With hybrid DFT (HSE06), we obtain for Sr2AgUS5 (Cmc21) a computed band gap of 1.4 eV. With DD-r2SCANH, we obtain for trigonal Al₂As₂GaP (P3m1) (at 2 GPa) a computed band gap of 2.0 eV.